formula, symmetry, method, remark, alloy formation enthalpy from the Fd-3m parent compounds MgAl2O4 and MgSc2O4 [meV atom⁻¹]
magnesium scandium aluminum oxide Mg2ScAl3O8, "R-3m, No. 166", DFT-LDA, doubtful: it includes the strain energy of another functional's geometry, 35.19